DFT results

DFT-r2SCAN gives tetragonal Ca₂IrZn₇ (P4̄m2, no. 115) a DOS at the Fermi level of 0.36 per eV per atom.